DFT results

Calculations on Al1 Ca1 Ge1 Pd1 [R3m] with r²SCAN yield a volume of the conventional unit cell (hexagonal axes) of 250.6 Å³ and a number of formula units Z of 3.
With GGA-PBEsol, we obtain for SrPdSn2 [Pnma] a volume of the unit cell of 388.3 Å³ and a number of formula units Z of 4.
With SevenNet-l3i5 (machine-learned potential), we obtain for Ge [Ia-3] a volume of the conventional unit cell of 351.9 Å³ and a number of atoms in the cell of 16.
With MACE-MPA-0 (machine-learned potential), we obtain for Co1 Ir1 Pt1 Ti1 [F-43m] a conventional cell volume (16 atoms) of 228.5 Å³.